1. GaZr6N4 (gallium zirconium nitride) [Cmcm]: r²SCAN permittivity at 633 nm (ε1) -4.5, permittivity at 633 nm (ε2) 17
2. Pd2Pt2Cu intermetallic [R-3m]: r²SCAN quadrupole coupling size (Cu) 1.55 MHz, highest NQR line (Cu) 0.777 MHz
3. Lu3Mn4Ge4 [Immm]: r²SCAN volume 18.1 Å³/atom
4. Er2TeO6 (110) [P42/mnm]: r²SCAN (remark: 4f levels left out) surface ionization energy 6.64 eV
5. SnB6 (tin boride) [P-3m1]: r²SCAN mean surface energy of the equilibrium shape 1.22 J/m², share of the equilibrium shape on its main form of face 40 %, flatness of the equilibrium shape 1.51, elongation of the equilibrium shape 1, sphericity of the equilibrium shape 0.88, formation energy of a 5 nm particle 0.197 eV per atom
6. BeGeN2 (100) [Pna21], 12.9 Å film: r²SCAN+rVV10 (remark: doubtful: the cell isn't fully relaxed) surface ionization energy 5.73 eV
7. PtAl2 on AlGaAs2(110): r²SCAN interface energy 0.92 J/m²
8. NaEu(CO3)2 [Pmc21]: r²SCAN energy above hull 0.0 meV/atom, cohesive energy 5.68 eV/atom, density 4.31 g/cm³
9. Sc4CoNi3Ga8 intermetallic [Cm]: GGA-PBEsol density of states within about 0.4 eV of the Fermi level 0.513 states/eV per atom
10. Y4AgAl3 [P4/mmm]: r²SCAN interband ε2 (3 eV) 14, interband ε2 (5 eV) 4.2
11. Au2HfTe3 (gold hafnium telluride) [C2/m]: HSE calculated band gap 0.81 eV
12. RaCa2As2 [P-3m1], (11-20) surface, 4.9 Å film: r²SCAN calculated smallest direct gap 1.473 eV